## NaLiZnSe2 (space group C2/m)
DFT-r2SCAN results
unit cell volume (20 atoms): 443.2 Å³

## Pb2MgTeO6 (space group C2/m)
r2SCAN+U results
unit cell volume (Z = 2): 255.6 Å³

## KBaI2Br (space group P4/mmm)
SCAN results
unit cell volume (Z = 1): 280.4 Å³
volume per atom: 56.08 Å³

## CaGeSi (space group R3m)
PET-OMat-S (machine-learned potential) results
unit cell volume (hexagonal axes, 9 atoms): 211.4 Å³

## Mg2Rh (space group C2/c)
mBEEF results
unit cell volume: 194.9 Å³
number of atoms in the cell: 12

## Mg2Hg2SeTe3 (space group Pm)
DFT-HSE06 results
unit cell volume: 262.1 Å³
number of formula units Z: 1

## CdIn2GeN4 (space group I-42m)
r2SCAN+rVV10+SOC results
unit cell volume: 227.0 Å³
number of formula units Z: 2

## InGa3Al3P7 (space group R3m)
GFN1-xTB (tight binding) results
unit cell volume (hexagonal axes, Z = 3): 941.6 Å³
volume per atom: 22.42 Å³

## Sm2Fe5Co12C (space group C2/m)
DFT-r2SCAN results
unit cell volume: 510.4 Å³
number of atoms in the cell: 40
volume per atom: 12.76 Å³

## ZrPtS4 (space group P2/m)
SevenNet-l3i5+D3(BJ) (machine-learned potential) results
unit cell volume: 116.2 Å³
number of formula units Z: 1

## Cu5In (space group P-62m)
DFT-HSE06 results
unit cell volume (Z = 1): 81.11 Å³

## Sc4Ru3Pd (space group Cmmm)
PET-MAD-S 1.6 (machine-learned potential) results
unit cell volume: 266.1 Å³
number of atoms in the cell: 16

## Ag2SiS3 (space group Cmc21)
PET-OMat-S (machine-learned potential) results
unit cell volume (Z = 4): 523.7 Å³

## C16H18Cl2N2O10Pd (space group P-1)
r2SCAN+rVV10 results
unit cell volume (49 atoms): 500.8 Å³
volume per atom: 10.22 Å³

## Ge4Te2SeS (space group Fmm2)
r2SCAN+rVV10 results
unit cell volume (32 atoms): 790.4 Å³
volume per atom: 24.70 Å³

## La3RhSn5 (space group P-62m)
DFT-r2SCAN results
unit cell volume (Z = 1): 247.6 Å³